DFT results

Ni2NbGa (#194) by r²SCAN => interband contribution to ε2 at 3 eV 25, interband contribution to ε2 at 5 eV 8.8
CrFe2PtN (#123) by r²SCAN => interband contribution to ε2 at 0.5 eV 85, interband contribution to ε2 at 0.75 eV 44, interband contribution to ε2 at 1 eV 37, interband contribution to ε2 at 1.25 eV 34, interband contribution to ε2 at 1.5 eV 31, interband contribution to ε2 at 2 eV 20
Sc6TeSe2S3 (#12) by r²SCAN => interband contribution to ε2 at 3 eV 3.2, interband contribution to ε2 at 5 eV 7.4
Ni6Zn5Sn (#65) by r²SCAN => interband contribution to ε2 at 3 eV 7.6, interband contribution to ε2 at 5 eV 8.3
GdRh2In (#123) by r²SCAN => interband contribution to ε2 at 3 eV 10, interband contribution to ε2 at 5 eV 9.0
Mg2Ir2Ge (#127) by r²SCAN => interband contribution to ε2 at 0.5 eV 26, interband contribution to ε2 at 0.75 eV 13, interband contribution to ε2 at 1 eV 6.9, interband contribution to ε2 at 1.25 eV 4.6, interband contribution to ε2 at 1.5 eV 4.2, interband contribution to ε2 at 2 eV 13
AuSn3Se4 (#139) by r2SCAN+rVV10 => interband contribution to ε2 at 0.5 eV 44, interband contribution to ε2 at 0.75 eV 17, interband contribution to ε2 at 1 eV 11, interband contribution to ε2 at 1.25 eV 17, interband contribution to ε2 at 1.5 eV 25, interband contribution to ε2 at 2 eV 37
Mg2Pt8Sb (#123) by r²SCAN => interband contribution to ε2 at 0.5 eV 66, interband contribution to ε2 at 0.75 eV 32, interband contribution to ε2 at 1 eV 33, interband contribution to ε2 at 1.25 eV 53, interband contribution to ε2 at 1.5 eV 55, interband contribution to ε2 at 2 eV 29
Y4As3P (#65) by r²SCAN => interband contribution to ε2 at 3 eV 9.2, interband contribution to ε2 at 5 eV 9.1
YRuAl11 (#12) by r²SCAN => interband contribution to ε2 at 0.5 eV 138, interband contribution to ε2 at 0.75 eV 95, interband contribution to ε2 at 1 eV 65, interband contribution to ε2 at 1.25 eV 51, interband contribution to ε2 at 1.5 eV 40, interband contribution to ε2 at 2 eV 29
MgPd4Au3 (#139) by r²SCAN => interband contribution to ε2 at 0.5 eV 88, interband contribution to ε2 at 0.75 eV 62, interband contribution to ε2 at 1 eV 34, interband contribution to ε2 at 1.25 eV 25, interband contribution to ε2 at 1.5 eV 20, interband contribution to ε2 at 2 eV 16
Ti2WB6 (#191) by r²SCAN => interband contribution to ε2 at 0.5 eV 62, interband contribution to ε2 at 0.75 eV 48, interband contribution to ε2 at 1 eV 35, interband contribution to ε2 at 1.25 eV 28, interband contribution to ε2 at 1.5 eV 20, interband contribution to ε2 at 2 eV 17
SrPdO2 (#67) by r²SCAN => interband contribution to ε2 at 3 eV 3.2, interband contribution to ε2 at 5 eV 5.3
MgTi4Rh5 (#123) by r²SCAN => interband contribution to ε2 at 0.5 eV 78, interband contribution to ε2 at 0.75 eV 39, interband contribution to ε2 at 1 eV 28, interband contribution to ε2 at 1.25 eV 23, interband contribution to ε2 at 1.5 eV 19, interband contribution to ε2 at 2 eV 14
Y3Mg2Ag (P4/mmm) by r²SCAN => interband contribution to ε2 at 3 eV 10, interband contribution to ε2 at 5 eV 5.1
ZrRuIrGa (#216) by r²SCAN => interband contribution to ε2 at 3 eV 16, interband contribution to ε2 at 5 eV 17